{"compound": "NiRhTeO6", "space_group": "P4_2nm", "method": "PBEsol+U", "largest longitudinal piezoelectric stress constant [C/m2]": 0.33, "maximum d33 over all directions [pC/N]": 2.1, "maximum shear piezoelectric response d_shear [pC/N]": 5.3, "abs(dh) [pC/N]": 0.1, "piezoelectric voltage constant g33 maximized over crystal orientation [mV m/N]": 12.4, "highest thickness coupling coefficient k_t² [%]": 0.3}
{"compound": "Ca4Sb2S", "space_group": "I-42d", "method": "r2SCAN+rVV10 and r2SCAN", "largest longitudinal piezoelectric stress constant [C/m2]": 0.68, "maximum d33 over all directions [pC/N]": 17.4, "maximum shear piezoelectric response d_shear [pC/N]": 57.8, "abs(dh) [pC/N]": 0.0, "piezoelectric voltage constant g33 maximized over crystal orientation [mV m/N]": 72.1, "highest thickness coupling coefficient k_t² [%]": 3.3}